First-principles data

Task: estimate the r2SCAN result for RhZn3 (I4/mmm).
Answer: reflectance (450 nm) 41 %, reflectance (550 nm) 41 %, reflectance (633 nm) 43 % and reflectance (650 nm) 45 %

Task: estimate the r2SCAN result for AlB2-type Al2Th.
Answer: reflectance (450 nm) 61 %, reflectance (550 nm) 57 %, reflectance (633 nm) 60 % and reflectance (650 nm) 60 %

Task: estimate the r2SCAN result for Heusler MnRh2Sn.
Answer: reflectance (450 nm) 38 %, reflectance (550 nm) 44 %, reflectance (633 nm) 46 % and reflectance (650 nm) 46 %

Q: What does r2SCAN give for monoclinic HfNb2Ta8 (C2/m)?
A: The reflectance (450 nm) is 43 %, the reflectance (550 nm) is 39 %, the reflectance (633 nm) is 58 % and the reflectance (650 nm) is 63 %.

Task: estimate the r2SCAN result for monoclinic GaPtZr2 (P21/m).
Answer: reflectance (450 nm) 43 %, reflectance (550 nm) 51 %, reflectance (633 nm) 53 % and reflectance (650 nm) 54 %

Task: estimate the r2SCAN result for orthorhombic LaMg7Zn5 (Imm2).
Answer: reflectance (450 nm) 72 %, reflectance (550 nm) 77 %, reflectance (633 nm) 77 % and reflectance (650 nm) 77 %

Q: What does r2SCAN give for tetragonal AlAu5Mg (P4/mmm)?
A: The reflectance (450 nm) is 72 %, the reflectance (550 nm) is 77 %, the reflectance (633 nm) is 83 % and the reflectance (650 nm) is 84 %.

Q: What does r2SCAN give for hexagonal PTi2 (P-62m)?
A: The reflectance (450 nm) is 43 %, the reflectance (550 nm) is 59 %, the reflectance (633 nm) is 63 % and the reflectance (650 nm) is 64 %.

Task: estimate the r2SCAN result for tetragonal Ag3Al4MgSr2 (P-4m2).
Answer: reflectance (450 nm) 44 %, reflectance (550 nm) 71 %, reflectance (633 nm) 72 % and reflectance (650 nm) 72 %

Q: What does r2SCAN give for monoclinic Al6GaZn5 (C2/m)?
A: The reflectance (450 nm) is 87 %, the reflectance (550 nm) is 82 %, the reflectance (633 nm) is 78 % and the reflectance (650 nm) is 78 %.

Task: estimate the r2SCAN result for cubic BeCr4CuS8 (F-43m).
Answer: reflectance (450 nm) 36 %, reflectance (550 nm) 35 %, reflectance (633 nm) 32 % and reflectance (650 nm) 32 %

Q: What does r2SCAN give for monoclinic Ca4CuPd (C2/c)?
A: The reflectance (450 nm) is 47 %, the reflectance (550 nm) is 71 %, the reflectance (633 nm) is 73 % and the reflectance (650 nm) is 73 %.

Q: What does r2SCAN give for Pd5AuBi4 (I4)?
A: The reflectance (450 nm) is 65 %, the reflectance (550 nm) is 69 %, the reflectance (633 nm) is 71 % and the reflectance (650 nm) is 70 %.

Task: estimate the r2SCAN result for hexagonal Au5Zr (P-62m).
Answer: reflectance (450 nm) 43 %, reflectance (550 nm) 46 %, reflectance (633 nm) 47 % and reflectance (650 nm) 46 %

Q: What does r2SCAN give for NbB (Pnma)?
A: The reflectance (450 nm) is 47 %, the reflectance (550 nm) is 51 %, the reflectance (633 nm) is 55 % and the reflectance (650 nm) is 55 %.

Q: What does r2SCAN give for NbWMo (C2/m)?
A: The reflectance (450 nm) is 60 %, the reflectance (550 nm) is 57 %, the reflectance (633 nm) is 59 % and the reflectance (650 nm) is 60 %.

Task: estimate the r2SCAN result for orthorhombic Ag3Ga2Zn (Pmmn).
Answer: reflectance (450 nm) 73 %, reflectance (550 nm) 75 %, reflectance (633 nm) 78 % and reflectance (650 nm) 77 %

Task: estimate the r2SCAN result for orthorhombic Ni3Sc2Si5 (Ibam).
Answer: reflectance (450 nm) 49 %, reflectance (550 nm) 49 %, reflectance (633 nm) 51 % and reflectance (650 nm) 52 %

Task: estimate the r2SCAN result for Nb3Ru3Ge2Si (P31m).
Answer: reflectance (450 nm) 55 %, reflectance (550 nm) 60 %, reflectance (633 nm) 56 % and reflectance (650 nm) 55 %

Task: estimate the r2SCAN result for tetragonal Pd12PtSn3 (P4/mmm).
Answer: reflectance (450 nm) 61 %, reflectance (550 nm) 63 %, reflectance (633 nm) 63 % and reflectance (650 nm) 64 %

Q: What does r2SCAN give for tetragonal Ce2CrIrO2P2 (P-4m2)?
A: The reflectance (450 nm) is 30 %, the reflectance (550 nm) is 33 %, the reflectance (633 nm) is 34 % and the reflectance (650 nm) is 35 %.

Task: estimate the r2SCAN result for Ni2Ir (P-3m1).
Answer: reflectance (450 nm) 70 %, reflectance (550 nm) 68 %, reflectance (633 nm) 70 % and reflectance (650 nm) 71 %

Q: What does r2SCAN give for tetragonal Mn4Nb3Ti (P4/mmm)?
A: The reflectance (450 nm) is 63 %, the reflectance (550 nm) is 64 %, the reflectance (633 nm) is 61 % and the reflectance (650 nm) is 61 %.

Q: What does r2SCAN give for trigonal As2PSc3 (P-3m1)?
A: The reflectance (450 nm) is 40 %, the reflectance (550 nm) is 43 %, the reflectance (633 nm) is 41 % and the reflectance (650 nm) is 42 %.